Simulation summary

SiGe (P3m1) by GFN1-xTB (tight binding) -> unit cell volume 138.3 Å³, number of formula units Z 3
Rb(H2SeO3)(HSeO3) (P212121) by HSE06+D3 -> unit cell volume (48 atoms) 646.6 Å³
BaMgO2 (Pmma) by DFT (PBEsol) (remark: doubtful: two programs disagree under PBEsol) -> unit cell volume 144.3 Å³, number of formula units Z 2
beta-Sn3N4 (P63/m) by PBEsol+D3 -> unit cell volume (Z = 2) 236.0 Å³, volume per atom 16.86 Å³
ZrTi2Mo2N5 (C2/m) by PET-OMat-S (machine-learned potential) -> unit cell volume (20 atoms) 207.9 Å³
BaGeRuO5 (C2/c) by r2SCAN meta-GGA -> unit cell volume 438.1 Å³, number of formula units Z 4
InNaO (P4/mmm) by MACE-MPA-0 (machine-learned potential) -> unit cell volume 50.21 Å³, number of atoms in the cell 3
cubic perovskite BaPaO3 by AM05 -> unit cell volume (5 atoms) 87.80 Å³
Pb(AsF6)2 (P-4m2) by r2SCAN+rVV10 -> unit cell volume 225.6 Å³, number of formula units Z 1
Gd2Rh3Al (R-3m) by MACE-MPA-0 (machine-learned potential) -> unit cell volume (hexagonal axes) 331.6 Å³, number of formula units Z 3
Sb (Fm-3m) by MACE-MPA-0 (machine-learned potential) -> unit cell volume (4 atoms) 108.5 Å³
CsCd3AuTe4 (I-4m2) by r2SCAN+rVV10 -> unit cell volume 657.0 Å³, number of atoms in the cell 18, volume per atom 36.50 Å³
MgZrZnSn (Pmmm) by r2SCAN meta-GGA -> unit cell volume (Z = 1) 78.24 Å³, volume per atom 19.56 Å³
Th3Ge2 (P4/mbm) by SevenNet-l3i5 (machine-learned potential) -> unit cell volume 268.2 Å³, number of atoms in the cell 10
BaNiO2 (P6/mmm) by r2SCAN+U -> unit cell volume (24 atoms) 372.5 Å³
NaY2FeO6 (P21/c) by DFT (PBE) -> unit cell volume (Z = 2) 234.8 Å³
Pd6Cu (C2/m) by DFT (PBEsol) -> unit cell volume (Z = 2) 198.1 Å³
TaIrAl (P-62m) by r2SCAN+rVV10 -> unit cell volume 138.8 Å³, number of formula units Z 3
BaZn3 (Pmmn) by r2SCAN+rVV10 -> unit cell volume 191.0 Å³, number of atoms in the cell 8
YSeF (C2/m) by r2SCAN meta-GGA -> unit cell volume 255.1 Å³, number of atoms in the cell 12
In2AlSb3 (P3m1) by BLYP -> unit cell volume 438.8 Å³, number of formula units Z 2
B5AlSb6 (Cm) by SevenNet-0 (machine-learned potential) -> unit cell volume 474.0 Å³, number of formula units Z 2, volume per atom 19.75 Å³
HoAu2 (I4/mmm) by vdW-DF-cx -> unit cell volume 119.8 Å³, number of atoms in the cell 6
willemite-II Si3N4 (I-43d) by DFT (PBEsol) -> unit cell volume (28 atoms) 269.2 Å³
CsLaSn2O6 (P4/mmm) by DFT (PBEsol) -> unit cell volume (Z = 1) 138.8 Å³, volume per atom 13.88 Å³
ZrTiFe2 (P4/mmm) by rMS-RPBEl -> unit cell volume 57.16 Å³, number of formula units Z 1
AlSb (F-43m) by r2SCAN+rVV10 -> unit cell volume 233.5 Å³, number of atoms in the cell 8
RbAlSi (P-6m2) by SOGGA11-X -> unit cell volume 89.80 Å³, number of formula units Z 1
Ba5In3HfTa3O18 (C2/m) by r2SCAN meta-GGA -> unit cell volume 1706 Å³, number of formula units Z 4
W2Mo2Ge3Si5 (Pm) by DFT (PBEsol) -> unit cell volume 167.2 Å³, number of formula units Z 1
Sr2CdAs2 (Cmc21) by r2SCAN+rVV10 -> unit cell volume (20 atoms) 570.2 Å³, volume per atom 28.51 Å³
ScSb (F-43m) by HSE06+D3 -> unit cell volume (8 atoms) 272.2 Å³